Simulation summary

compound  symmetry  case  method  remark  result
Ti3Ga5  Pmmm  -  r2SCAN meta-GGA  -  modulus of rigidity 76.2 GPa; Young's modulus E 188 GPa; Poisson's coefficient ν 0.23; theoretical density 6.61 g/cc; K 118 GPa; universal anisotropy index (5G_V/G_R + K_V/K_R − 6) 0.12
Sr2MgTeO6  C2/m  -  r2SCAN meta-GGA  -  static dielectric constant 14
La2YSi2  P4/mbm  -  r2SCAN meta-GGA  -  electric field gradient V_zz at Si 2.67 ×10²¹ V/m²; η of the EFG at Si 0.11
RbPO2F2  Pnma  electrons  r2SCAN with spin–orbit coupling  -  maximum power factor divided by relaxation time at 300 K 3.1 ×10¹⁰ W/(m K² s); maximum power factor divided by relaxation time at 600 K 8.5 ×10¹⁰ W/(m K² s); maximum power factor divided by relaxation time at 900 K 16 ×10¹⁰ W/(m K² s)
RbKCdBr4  P21/m  -  HSE06 hybrid DFT  -  calculated smallest direct band-gap energy E_g,dir 4.39 eV; calculated band-gap energy (incl. SOC) 4.33 eV
B2S2O9  C2  neutral S vacancy, S-rich  r2SCAN+rVV10  -  Δμ_tot 0.0 μ_B
Zn2Sn2As3N  C2  zinc-site aluminum (Al_{Zn})  r2SCAN with HSE06 band edges  further charges may be stable  donor level (+/0) above E_v 0.28 eV; donor level (+/0) below E_c 0.00 eV
PtTe(0001) (R-3m) contact to Cu2O(111) (Pn-3m)  -  -  r2SCAN+rVV10 with HSE06 band edges  this method failed a lab check: a barrier's change between two metals on one substrate  φ_Bn 1.07 eV; φ_Bp 0.88 eV
Cd0.875Hg0.125Te/Cd0.3125Hg0.6875Te interface grown on CdTe(110)  -  -  HSE06 with spin–orbit coupling  -  conduction band offset E_c(second layer) − E_c(first layer) -0.638 eV; valence band offset E_v(first layer) − E_v(second layer) -0.269 eV; calculated band gap E_g of the first layer 1.013 eV; calculated band gap E_g of the second layer 0.107 eV
RbNaHfS3  C2/c  -  r2SCAN+rVV10  -  electron mass 4° off the [10−1] direction 0.73 mₑ; electron mass 2° off the [101] direction 2.2 mₑ; effective electron mass in the b direction 2.8 mₑ
rutile GeO2  -  complex formed by germanium-site antimony and a germanium monovacancy (Sb_{Ge}–V_{Ge})  HSE06 hybrid DFT  the host may rearrange around Sb_Ge–v_Ge(+1)  net spin moment at charge +1 0 μ_B
RaLuFe4O7  P1  -  r2SCAN+U  -  E_hull 31 meV atom⁻¹; theoretical density 6.75 g/cc; energy of formation including the spin-orbit interaction -2.204 eV per atom
C4H7O2N  P21  -  r2SCAN+rVV10  -  conduction-band density-of-states effective mass 2.0 mₑ; effective density of states in the conduction band at 300 K 7.2e+19 cm⁻³; energy separation to the next conduction band 0.44 eV; m_h 6.5 mₑ; valence band DOS mass 7.6 mₑ; effective valence band density of states (300 K) 5.2e+20 cm⁻³
Mn2IBrCl2  R3m  -  r2SCAN+U+rVV10  -  total magnetic moment per atom 0.0 μB per atom
Tb2Co(SO4)2(TeO3)2  P-1  -  r2SCAN+U  -  tellurium 5p occupation number per atom 1.9; normalized first moment of the occupied Te 5p projected density of states about the VBM -4.42 eV; sulfur 3p occupation number per atom 1.2; normalized first moment of the occupied S 3p projected density of states about the VBM -7.17 eV; oxygen 2p occupation number per atom 4.9; normalized first moment of the occupied O 2p projected density of states about the VBM -3.42 eV
Li2GeS3  Cmc21  -  r2SCAN shifted to the HSE06 gap  -  direct absorption edge (α = 1 μm⁻¹) 3.84 eV; calculated absorption onset energy minus bandgap 0.33 eV; direct absorption edge (α = 10 μm⁻¹) 4.06 eV; direct optical absorption coefficient α at λ = 589 nm 0.00 per μm; ideal solar cell efficiency for a 0.5 μm thick absorber with direct absorption only 0.2 %
NpH2Br8  C2/m  -  r2SCAN+rVV10  -  E_form -0.8 eV per atom
Hf2Pt2GaSb  I-42d  holes  HSE06 with spin–orbit coupling  -  thermopower at 300 K for a doping level of 1e+18 cm⁻³ 527 μV K⁻¹; thermopower at 300 K for a doping level of 1e+19 cm⁻³ 331 μV K⁻¹; thermopower at 300 K for a doping level of 1e+20 cm⁻³ 150 μV K⁻¹; thermopower at 300 K for a doping level of 1e+21 cm⁻³ 41 μV K⁻¹
SrLaMnSbO6  Pc  -  a test of r2SCAN's magnetic order (no splitting calculated)  not an altermagnet, but too close in energy to one to be ranked  average altermagnetic spin splitting (HSE06) 0.000 eV
Sn3Ge5Pb6  Cm  -  SG4  -  electronic density of states near the Fermi level (within about 0.4 eV) 0.189 states/eV per atom
CoNi2Pt3  Cmmm  -  r2SCAN meta-GGA  -  plasma frequency ω_p 6.13 eV; root mean square (RMS) electron velocity on the Fermi surface 4.50 ×10⁵ m/s; ρλ 7.79 ×10⁻¹⁶ Ω m²; minimum unscreened plasma frequency 5.58 eV; plasma frequency along the direction where it is highest 6.40 eV; ρ_0λ along the best axis 6.93 ×10⁻¹⁶ Ω m²
CaMgIr2Ga2  P-3m1  -  r2SCAN meta-GGA  -  Mg quadrupolar coupling constant C_Q (absolute value) 7.98 MHz; highest ν_NQR(Mg) 2.40 MHz; electric field gradient V_zz at Ga 6.70 ×10²¹ V/m²; η of the EFG at Ga 0.00; Ga quadrupolar coupling constant C_Q (absolute value) 27.7 MHz; highest ν_NQR(Ga) 13.9 MHz
In4GaP4Sb  Imm2  -  DFT (PBEsol)  -  wavenumber of the lowest-lying optical phonon at the Brillouin zone centre (negative if imaginary) 34.18 1/cm
TiS2  R-3m  -  r2SCAN+rVV10 shifted to the HSE06 gap  -  calculated absorption onset energy minus bandgap 0.50 eV; direct absorption edge (α = 10 μm⁻¹) 1.23 eV; direct optical absorption coefficient α at λ = 589 nm 23 per μm; ideal solar cell efficiency for a 0.5 μm thick absorber with direct absorption only 14.3 %
C20H16Br2  P-1  at 6 GPa  vdW-DF2  -  directional harmonic mean hole mass ⟨1/m_h*⟩⁻¹ 1.840 mₑ
Sr2Ga2SiO7  P21  -  GW (G0W0@r2SCAN)  -  calculated bandgap 6.3 eV
YScMg2  Fm-3m  -  r2SCAN meta-GGA  -  yttrium 4d occupation number per atom 2.7; band center ε_4d − E_F of occupied Y states -1.09 eV; scandium 3d occupation number per atom 1.9; band center ε_3d − E_F of occupied Sc states -0.84 eV
Ca2LuRuO6  P21/c  at 300 K  r2SCAN meta-GGA  -  median mean free path of heat carriers 48 nm; thermal-conductivity-weighted median phonon group velocity 3.3 km/s; median heat-carrier lifetime 9.2 ps
Cs2Cd2SSe2  C2/m  +2% biaxial strain in the (100) plane, other dimensions held  HSE06 hybrid DFT  -  wavenumber of the lowest-lying optical phonon at the Brillouin zone centre (negative if imaginary) 28.03 1/cm
Ca2Au2ZnIn3  Cm  -  r2SCAN meta-GGA  -  Fermi-level DOS including spin-orbit effects 0.36 per eV per atom
KAgPuBr5  C2/c  -  r2SCAN+rVV10  -  magnetization 0.21 T
GeNb2O6  C2/c  -  r2SCAN meta-GGA  -  E_form -2.5 eV per atom